DFT results

| compound | symmetry | theory | remark | result |
|---|---|---|---|---|
| rhombohedral La$_{4}$Fe$_{3}$O$_{12}$ | No. 148 | r2SCAN+U | - | volume of the conventional unit cell (hexagonal axes, 57 atoms) 678.9 Å³ |
| trigonal Al$_{3}$BN$_{4}$ | No. 156 | DFT (PBE) | - | cell volume 76.27 Å³; number of atoms in the cell 8 |
| triclinic VMoO$_{5}$F | No. 1 | r2SCAN+rVV10 | - | volume of the unit cell (Z = 1) 95.76 Å³ |
| GaScN2 | Cm | DFT-LDA | - | conventional cell volume 291.5 Å³; number of formula units Z 6 |
| Au3Sn2Pb | R32 | r2SCAN meta-GGA | - | unit-cell volume (hexagonal axes) 859.0 Å³; number of formula units Z 6 |
| tetragonal W$_{3}$RhP$_{2}$ | No. 119 | r2SCAN+rVV10 | - | unit-cell volume (156 atoms) 2270 Å³ |
| tetragonal Ti$_{2}$Se | No. 129 | DFT-LDA | doubtful: it relaxed to a cell whose proportions differ from the given one's by over 8% | volume of the unit cell 99.01 Å³; number of atoms in the cell 6 |
| Ba3Sr3TiO8 | C2/m | HSE06 hybrid DFT | - | cell volume V (Z = 2) 552.8 Å³; volume per atom 18.43 Å³ |
| triclinic C$_{12}$H$_{24}$N$_{2}$S$_{2}$ | No. 2 | r2SCAN+D3(BJ) | - | conventional cell volume 351.1 Å³; number of atoms in the cell 40 |
| monoclinic KNaYScTe$_{4}$ | No. 10 | DFT (PBEsol) | - | unit-cell volume 252.2 Å³; number of formula units Z 1; volume per atom 31.53 Å³ |
| tetragonal Mg$_{5}$Pd$_{4}$Au | No. 123 | r2SCAN meta-GGA | - | cell volume V 160.7 Å³; number of atoms in the cell 10 |
| orthorhombic Li$_{2}$VCl$_{4}$ | No. 74 | r2SCAN+U+rVV10 | - | unit cell volume (28 atoms) 550.2 Å³; volume per atom 19.65 Å³ |
| BeZn4SSe4 | R3m | MACE-MPA-0 (machine-learned potential) | - | volume of the conventional unit cell (hexagonal axes, Z = 3) 653.1 Å³ |
| trigonal GaInBN$_{3}$ | No. 156 | SevenNet-l3i5 (machine-learned potential) | - | unit cell volume 134.4 Å³; number of atoms in the cell 12 |
| cubic potassium tetrathioantimonate (K$_{3}$SbS$_{4}$) | No. 217 | PET-MAD-S 1.6 (machine-learned potential) | - | volume of the unit cell 463.7 Å³; number of atoms in the cell 16; volume per atom 28.98 Å³ |
| orthorhombic V$_{11}$Rh | No. 71 | r2SCAN meta-GGA | - | cell volume (Z = 2) 316.8 Å³ |
| Ga7YP8 | P3m1 | r2SCAN meta-GGA | - | unit cell volume (16 atoms) 347.4 Å³; volume per atom 21.71 Å³ |
| tetragonal Ag$_{3}$MnF$_{7}$ | No. 127 | r2SCAN+rVV10 | - | unit-cell volume 282.0 Å³; number of atoms in the cell 22 |
| orthorhombic AgBTeSe | No. 24 | OFR2 | - | volume of the unit cell 338.9 Å³; number of atoms in the cell 16 |
| TlS | C2/c | r2SCAN+rVV10 | - | unit-cell volume 1742 Å³; number of formula units Z 32 |
| RuRh5Al6 | Immm | DFT (PBEsol) | - | unit cell volume 314.3 Å³; number of atoms in the cell 24 |
| tetragonal BaAuSiGe$_{2}$ | No. 107 | DFT (PBEsol) | - | unit cell volume (Z = 2) 212.4 Å³ |
| Lu2YPt2 | Pnma | r2SCAN meta-GGA | - | volume of the unit cell (20 atoms) 473.6 Å³ |
| Sc2Mg2Ag2AuTl | P-4m2 | r2SCAN meta-GGA | - | cell volume V 156.2 Å³; number of atoms in the cell 8 |
| demicheleite-(Cl) (bismuth thiochloride) | - | PBE+D3(BJ) | - | unit cell volume (12 atoms) 303.4 Å³ |
| tetragonal MgGeSb$_{2}$ | No. 122 | AM05 | - | unit cell volume 504.1 Å³; number of formula units Z 4 |
| rhombohedral ZrWMoC$_{2}$ | No. 160 | DFT (PBE) | - | volume of the conventional unit cell (hexagonal axes) 194.5 Å³; number of atoms in the cell 15 |
| rhombohedral CuBiTe$_{2}$ | No. 160 | DFT (PBEsol) | - | unit cell volume (hexagonal axes, Z = 3) 377.1 Å³; volume per atom 31.42 Å³ |
| MnFeCo | P21/m | r2SCAN meta-GGA | - | cell volume (6 atoms) 73.50 Å³ |
| trigonal Rb$_{3}$Au$_{2}$Cl | No. 164 | r2SCAN meta-GGA | - | unit cell volume 199.6 Å³; number of formula units Z 1 |
| monoclinic C$_{7}$H$_{2}$NBr$_{3}$ | No. 11 | r2SCAN+rVV10 | - | unit cell volume 417.0 Å³; number of atoms in the cell 26 |
| Nb8In | I4/mmm | DFT (PBEsol) | - | conventional cell volume (18 atoms) 322.9 Å³; volume per atom 17.94 Å³ |